* film of SrRuO3 (010) on Pt (100): r²SCAN+rVV10 W_sep 2.51 J/m², shortest distance across the interface 2.01 angstrom, ΔΦ (SrRuO3 relative to Pt) -1.03 eV
* film of Ir (100) on TiB2 (10-12): r²SCAN+rVV10 W_sep 5.68 J/m², shortest distance across the interface 2.13 angstrom, ΔΦ (Ir relative to TiB2) 2.29 eV
* film of hexagonal MoS2 (0001) on Al5C3N (0001): r²SCAN+rVV10 W_sep 0.774 J/m², shortest distance across the interface 2.59 angstrom, interfacial dipole shift 0.856 eV
* Cmce CoGe2(201) on P42/mnm TaO2(100): r²SCAN+rVV10 W_sep 0.89 J/m², shortest distance across the interface 1.89 angstrom, ΔΦ (CoGe2 relative to TaO2) 0.44 eV
* film of Zn2SnO4 (101) [spinel (111)] on ilmenite-type CaSnO3 (01-12): r²SCAN+rVV10 W_sep 1.66 J/m², shortest distance across the interface 1.93 angstrom, interfacial dipole shift -0.13 eV
* film of In (101) on Co2Si (001): r²SCAN+rVV10 W_sep 2.40 J/m², shortest distance across the interface 2.54 angstrom, ΔΦ (In relative to Co2Si) -0.782 eV
* film of TiAl3 (112) on rhombohedral LaAlO3 (10-14): r²SCAN+rVV10 (remark: this method failed a lab check: work of separation) W_sep 1.40 J/m²
* C2/c Nb2O5(100) on Pnma GeS(100): r²SCAN+rVV10 W_sep 0.327 J/m², shortest distance across the interface 2.09 angstrom, interfacial dipole shift -0.199 eV
* film of Ru (10-11) on Cu (100), lattice match 2: r²SCAN+rVV10 W_sep 4.24 J/m², shortest distance across the interface 2.47 angstrom, ΔΦ (Ru relative to Cu) 0.497 eV
* film of BaNiO3 (10-10) on K2SiF6 (111): r²SCAN+rVV10 W_sep 0.515 J/m², shortest distance across the interface 2.81 angstrom, interfacial dipole shift -0.125 eV
* P63/mmc TaS2(0001) on Fm-3m Ag(111): r²SCAN+rVV10 W_sep 1.29 J/m², shortest distance across the interface 2.60 angstrom, ΔΦ (TaS2 relative to Ag) 1.67 eV
* film of NbSb2 (20-1) on Ta2N (11-2-1): r²SCAN+rVV10 W_sep 2.66 J/m², shortest distance across the interface 2.75 angstrom, ΔΦ (NbSb2 relative to Ta2N) 0.598 eV